* 2D heterostructure MoTeS/HfS2: HSE06 with r²SCAN's spin-orbit shift calculated energy gap of HfS2 2.01 eV, calculated energy gap of MoTeS 1.49 eV
* ZnMgGe2As4 (#17): r²SCAN+rVV10 magnetization M 0.00 μB/atom
* Pd8Ge2Te (#12): r²SCAN unscreened Drude plasma energy 4.42 eV, smallest principal value of unscreened ħω_p 3.69 eV, lowest plasmon energy ħω_pl 15.34 eV, Q_LSP (−ε′/ε″) at 633 nm 0.26, solar energy absorption of an opaque layer 40 %, VLT (10 nm film) 29 %
* ordered SbTe0.5Se2.5(100) surface (#63), terminated by half a plane of Sb2TeSe5, with Sb2TeSe5 beneath: r²SCAN+rVV10 isotropic part of the surface stress tensor (positive for tension) -0.1 N/m
* BiLaO2Te (#107): r²SCAN nearest-neighbour Bi–O distance 2.33 angstrom, nearest-neighbour La–O distance 2.40 angstrom, nearest-neighbour La–Te distance 3.48 angstrom
* Mn4MgO4F6 (#1): HSE largest magnitude of the magnetisation integrated over one Mn-centred atomic sphere 3.31 μ_B
* FeMnCuTe3 (#11): r²SCAN+rVV10 Drude plasma energy ħΩ_p 2.37 eV, root-mean-square Fermi velocity 3.88 ×10⁵ m/s, ρλ 37.1 ×10⁻¹⁶ Ω m², lowest Drude plasma frequency 1.03 eV, maximum Drude plasma frequency 3.57 eV, ρ0λ along the best axis 18.4 ×10⁻¹⁶ Ω m²
* TiSr2O3F2 (#129), holes: HSE06 with spin–orbit coupling maximum power factor divided by relaxation time at 300 K 7.6 ×10¹⁰ W/(m K² s), maximum power factor divided by relaxation time at 600 K 15 ×10¹⁰ W/(m K² s), maximum power factor divided by relaxation time at 900 K 21 ×10¹⁰ W/(m K² s)